Simulation summary

According to r2SCAN+rVV10, TiAu3 [Pm-3m] has a density of states within about 0.2 eV of the Fermi level of 0.935 states/eV per atom, a mean Fermi velocity of 3.441 10⁵ m/s, a spin polarisation near the Fermi level of 45.05 % and a largest spin moment on one atom of 1.371 μB.

At the r2SCAN with HSE06 band edges level, interstitial aluminum (Al(i)) in AlN shows a zero phonon line (hole capture at charge +2) of 3.74 eV, a relaxation energy (hole capture at charge +2) of 1.80 eV, a mean phonon energy (hole capture at charge +2) of 64 meV, a lower bound on the Huang Rhys factor (hole capture at charge +2) of 28.2, a classical barrier to nonradiative capture (hole capture at charge +2) of 0.52 eV and an emission peak if radiative (hole capture at charge +2) of 1.93 eV.

According to r2SCAN, Zr6ZnAs2 [P-62m, No. 189] has an elastic constant (C11) of 221 GPa, an elastic constant (C12) of 84.7 GPa, an elastic constant (C13) of 83.2 GPa, an elastic constant (C33) of 179 GPa and an elastic constant (C44) of 82.6 GPa.

At the r2SCAN+rVV10 with HSE06 band edges level, tetragonal PbTiO3(100) deposited on monoclinic ZnAs2(100) shows a valence offset (film less substrate) of -2.01 eV and a conduction offset (film less substrate) of -0.03 eV.